compound & space group & functional & remark & result & experiment \\
\hline
InIr4La2Ge3 & No. 115 & r²SCAN & - & interband contribution to ε_2 at 3 eV 15; interband contribution to ε_2 at 5 eV 9.3 & - \\
PdFeSc2 & No. 123 & PBEsol & without LO-TO splitting & maximum zone-center phonon frequency (no LO-TO splitting) 330 cm-1 & - \\
Mn2Rb3GeBr9 & No. 164 & r2SCAN+U+rVV10 & - & per-atom electron population of the occupied Ge(4p) states 1.6; per-atom electron population of the occupied Br(4p) states 5.6; occupied Br 4p band center relative to the valence band maximum -2.19 eV & - \\
PtPd5Fe6 & No. 71 & r²SCAN & - & bulk modulus 185 GPa & - \\
Mg2BaSb2 & No. 139 & r2SCAN+rVV10 & - & electron effective mass in the ab plane 0.32 m₀; electron effective mass m_e* along the c direction 1.2 m₀ & - \\
B1 LiBr & - & AM05 & - & calculated direct gap E_g^dir 4.96 eV & band gap 7.6 eV (NaCl structure) \\
Ta2FeB2 & Immm & r2SCAN + spin-orbit coupling & - & net spin magnetization 0.42 T & - \\
RaLi2GeSe4 & No. 121 & PBEsol & - & directional harmonic mean hole mass ⟨1/m_h*⟩⁻¹ 0.750 m₀; Hill shear modulus 16.96 GPa; E_VRH 43.93 GPa; elastic stiffness coefficient c11 61.45 GPa; elastic stiffness coefficient c12 30.96 GPa & - \\